DFT results

Q: What does SevenNet-l3i5 (machine-learned potential) give for Pt2Pd4Si3 (Amm2)?
A: The cell volume V (Z = 2) is 263.7 Å³.

Q: What does r2SCAN give for AuAg3Pt4W4 (I4mm)?
A: The cell volume V is 386.1 Å³ and the number of formula units Z is 2.

Task: estimate the r2SCAN result for Bi4Mg4CaBa (Cmme).
Answer: cell volume V 1246 Å³ and number of formula units Z 4

Q: What does SCAN+rVV10 give for RbCsCl2 (P4/mmm)?
A: The cell volume V is 127.0 Å³ and the number of atoms in the cell is 4.

Task: estimate the MACE-MPA-0+D3(BJ) (machine-learned potential) result for SnZrHf2Se8 (I-42m).
Answer: cell volume V 565.0 Å³ and number of atoms in the cell 24

Q: What does r2SCAN+D3(BJ) give for AlN?
A: The cell volume V is 41.15 Å³ and the number of formula units Z is 2.

Q: What does LDA give for Ca2OCl2 (Cmmm)?
A: The cell volume V (10 atoms) is 191.3 Å³ and the volume per atom is 19.13 Å³.

Q: What does PBE give for RuZrN2 (P-3m1)?
A: The cell volume V (4 atoms) is 44.40 Å³.

Q: What does vdW-DF-cx give for BeHg4Te5 (Imm2)?
A: The cell volume V is 630.3 Å³ and the number of formula units Z is 2.

Task: estimate the LDA result for Ti4PN2S (P-6m2).
Answer: cell volume V (Z = 1) 92.14 Å³ and volume per atom 11.52 Å³

Q: What does r2SCAN give for Na4Be4As3P (Imm2)?
A: The cell volume V is 438.2 Å³ and the number of atoms in the cell is 24.

Task: estimate the PBEsol result for CuCoP (P4/nmm).
Answer: cell volume V (6 atoms) 67.02 Å³ and volume per atom 11.17 Å³

Task: estimate the vdW-DF3-opt2 result for AlInNi2Pt2Ti2 (P-4m2).
Answer: cell volume V (8 atoms) 117.4 Å³

Task: estimate the r2SCAN+rVV10 result for LiB6C (Amm2).
Answer: cell volume V 237.1 Å³ and number of formula units Z 4

Task: estimate the HSE06 result for Hf2N2Te (Immm).
Answer: cell volume V 191.3 Å³ and number of atoms in the cell 10

Task: estimate the r2SCAN result for CdMgS2 (R3m).
Answer: cell volume V (hexagonal axes) 287.8 Å³, number of formula units Z 3 and volume per atom 23.98 Å³

Q: What does r2SCAN give for TaInLiP3 (Ama2)?
A: The cell volume V is 542.9 Å³, the number of formula units Z is 4 and the volume per atom is 22.62 Å³.

Q: What does PBEsol give for Nb2KO5 (I-4m2)?
A: The cell volume V is 394.2 Å³ and the number of formula units Z is 4.

Q: What does PBE give for TiTaSi (P3212)?
A: The cell volume V (Z = 3) is 144.5 Å³.

Task: estimate the r2SCAN+D4 result for alabandite (MnS).
Answer: cell volume V 136.1 Å³ and number of atoms in the cell 8

Q: What does PBE+D3(BJ) give for B2NAs (Pmm2)?
A: The cell volume V (8 atoms) is 101.0 Å³.

Q: What does r2SCAN+rVV10 give for Pb3Na2Te4 (C2/m)?
A: The cell volume V (Z = 2) is 673.6 Å³.

Q: What does rev-vdW-DF2 give for MoWSe2Te2 (P-6m2)?
A: The cell volume V is 137.1 Å³ and the number of atoms in the cell is 6.

Q: What does MACE-MPA-0 (machine-learned potential) give for Mo2Al3 (I4/mmm)?
A: The cell volume V is 155.5 Å³ and the number of atoms in the cell is 10.

Task: estimate the MACE-MPA-0+D3(BJ) (machine-learned potential) result for AlGa2LuS6 (R3).
Answer: cell volume V (hexagonal axes, Z = 3) 574.7 Å³

Q: What does LDA give for ZnB2CSi (Pmn21)?
A: The cell volume V (10 atoms) is 120.6 Å³.

Task: estimate the PBEsol result for AcCuBi2 (P4/nmm).
Answer: cell volume V 220.2 Å³, number of atoms in the cell 8 and volume per atom 27.53 Å³

Task: estimate the SevenNet-l3i5 (machine-learned potential) result for Cd3PbSe2S2 (C2).
Answer: cell volume V 483.5 Å³, number of formula units Z 2 and volume per atom 30.22 Å³

Q: What does LAK give for Mo2HfO (Cmmm)?
A: The cell volume V is 120.9 Å³, the number of formula units Z is 2 and the volume per atom is 15.11 Å³.

Q: What does r2SCAN+rVV10 give for CsGeF3 (R3m)?
A: The cell volume V (hexagonal axes, 15 atoms) is 304.9 Å³.

Task: estimate the r2SCAN result for NbAu3SeTe3 (R3m).
Answer: cell volume V (hexagonal axes, Z = 3) 722.8 Å³

Q: What does r2SCAN0 give for HfMgF6 (P312)?
A: The cell volume V (Z = 1) is 129.8 Å³.